Calculated properties

non-crystalline Sn₂₆Ge₇.₃O₆₆.₇; r2SCAN+rVV10 (remark: a learned potential made the glass; this method failed its lab check; its conductivities tend to be low); Allen-Feldman thermal conductivity at 300 K 0.756 W/(m K); thermal diffusivity at 300 K 0.311 mm²/s
SnCu₃ (P6₃/mmc), Y in dilute solid solution; r2SCAN (remark: it replaces Sn; with a chemical potential of 0.0 eV for the replaced atom); heat of solution from its element -0.52 eV
Zr4V4Al3Ga (Amm2); PBEsol; density of states within about 0.4 eV of the Fermi level 1.001 states/eV per atom
C₉H₁₈AgClN₆S₃ (R3c); r2SCAN+rVV10; energy above hull 130 meV/atom; cohesive energy 4.23 eV/atom; density 2.00 g/cm³